Na3Cd2Cl7 [#36] by r2SCAN => electrons per atom (filled shells, Cd 4d) 10, band centre from the valence band top (filled shells, Cd 4d) -6.43 eV, electrons per atom (filled shells, Cl 3p) 5.7, band centre from the valence band top (filled shells, Cl 3p) -1.13 eV
NaNdFeWO6 [#4] by r²SCAN+U => largest spin moment within a sphere without 4f moments 3.42 μB, best other order less best altermagnet -2.2 meV per magnetic atom
CaIrGa [Imma] by r2SCAN => reflectance (450 nm) 46 %, reflectance (550 nm) 50 %, reflectance (633 nm) 53 %, reflectance (650 nm) 55 %
RbKZn2P2 [P-3m1], (11-20) surface, 10.1 Å film by HSE06 => calculated smallest direct gap 1.895 eV